We ran r2SCAN+rVV10 with HSE06 band edges on the Sn vacancy (VSn) in α-tin selenide (#62) (remark: further charges may be stable) and found that its transition level above valence band (0/-2) is 0.06 eV and its transition level below conduction band (0/-2) is 0.99 eV. We ran r2SCAN+rVV10 on orthorhombic C4H11NO2S (#31) and found that its electron effective mass is 1.00 electron masses. We ran DFT (r2SCAN) on orthorhombic titanium vanadium oxide (Ti2VO4) (#43) (remark: doubtful) and found that its density of states within about 0.4 eV of the Fermi level is 0.382 states/eV per atom, its spin polarisation near the Fermi level is -71.84 %, its shear modulus (Hill average) is 78.08 GPa, its Young's modulus (Hill average) is 207.5 GPa, its largest spin moment on one atom is 1.857 μB and its Poisson's ratio (Hill average) is 0.329. We ran DFT (r2SCAN) on monoclinic B1 Ba1 Bi1 S4 (#11) and found that its electrons per atom (filled shells, Ba 5p) is 6.0, its band centre from the valence band top (filled shells, Ba 5p) is -12.32 eV, its electrons per atom (filled shells, Bi 6s) is 2.0, its band centre from the valence band top (filled shells, Bi 6s) is -9.75 eV, its electrons per atom (filled shells, Bi 6p) is 2.1 and its electrons per atom (filled shells, B 2p) is 2.3. When hexagonal calcium carbide (CaC2) (#194) is calculated with HSE06+D3, the theoretical least direct gap is 3.70 eV, the density is 1.89 g/cm³ and the energy above competing phases is 256 meV/atom. In experiments on CaC2 (tetragonal, I4/mmm), the density is 2.22 g/cm³ (298 K). When monoclinic Cu1 Nb1 O8 P2 (#11) is calculated with DFT (r2SCAN), the vibrational free energy (50 K) is 89 meV/atom, the vibrational free energy (100 K) is 87 meV/atom, the vibrational free energy (200 K) is 79 meV/atom, the vibrational free energy (298 K) is 64 meV/atom, the vibrational free energy (600 K) is -12 meV/atom and the vibrational free energy (1000 K) is -165 meV/atom. We ran hybrid DFT (HSE06) on the Sc-N pair (ScZr–NO) in baddeleyite (zirconia) and found that its transition level above valence band (+2/+1) is 1.79 eV, its transition level below conduction band (+2/+1) is 3.42 eV, its transition level above valence band (+1/-2) is 2.15 eV and its transition level below conduction band (+1/-2) is 3.06 eV. When rhombohedral calcium platinum aluminum germanide (CaPtAl4Ge2) (#166) is calculated with DFT (r2SCAN), the formation energy is -0.68 eV per atom. When monoclinic barium copper fluoride (Ba2CuF6) (#12) is calculated with r2SCAN+U, the largest spin moment within a sphere is 0.80 μB. When Ti2TaIn (P4/mmm) is calculated with DFT (r2SCAN), the colour CIELAB (L*) is 77, the colour CIELAB (a*) is -3, the colour CIELAB (b*) is 3 and the colour CIELAB (C*) is 4. When hexagonal tantalum chromium boride (TaCrB4) (#191) is calculated with DFT (r2SCAN), the resistivity times mean free path along worst axis is 24.3 ×10⁻¹⁶ Ω m². When tetragonal LaAuZnGa2 intermetallic (#119) is calculated with hybrid DFT (HSE06), the lowest optical phonon at the zone centre (negative if imaginary) is 42.82 cm⁻¹. We ran r2SCAN with HSE06 band edges on a native Li interstitial (Li_i) in monoclinic lithium praseodymium oxide (LiPrO2) (#14) (optimal growth conditions for forming the defect) (remark: further charges may be stable) and found that its formation energy with Fermi level at valence band top (charge +1) is -3.23 eV. We ran optB86b-vdW on monoclinic gallium selenide (Ga2Se5) (#9) and found that its theoretical band gap is 1.29 eV. We ran r2SCAN with HSE06 band edges on F on S's site in RuSbS (P21/c) (in the growth that favours it most) and found that its formation energy with Fermi level at valence band top (charge +1) is 1.46 eV, its formation energy with Fermi level at valence band top (charge 0) is 2.08 eV and its formation energy with Fermi level at valence band top (charge -1) is 2.96 eV. We ran r2SCAN+rVV10 on triclinic C40H28O2P2 (#2) and found that its formation energy is -0.06 eV per atom.